* Bi2Se2S [R3m, no. 160], vanadium substituting for bismuth, site 3a at 0 0 0.2: r2SCAN+rVV10 with HSE06 band edges zero phonon line (electron capture at charge +1) 0.64 eV, relaxation energy (electron capture at charge +1) 0.30 eV, mean phonon energy (electron capture at charge +1) 31 meV, lower bound on the Huang Rhys factor (electron capture at charge +1) 9.6, classical barrier to nonradiative capture (electron capture at charge +1) 0.10 eV, emission peak if radiative (electron capture at charge +1) 0.35 eV
* Nb6CN2 (10-10) surface [P-31m, no. 162], 9.2 Å film: vdW-DF3-opt2 (remark: doubtful: it includes the strain energy of another functional's geometry) surface energy 2.96 J/m²
* SmRu2Si2 (samarium ruthenium silicide) [I4/mmm, no. 139]: r2SCAN meta-GGA bulk modulus 151 GPa
* intermetallic Y3Mg3Pd2Ag [P-62m, no. 189]: r2SCAN meta-GGA elastic constant (C11) 93.7 GPa, elastic constant (C12) 54.2 GPa, elastic constant (C13) 63.9 GPa, elastic constant (C33) 87.7 GPa, elastic constant (C44) 27.1 GPa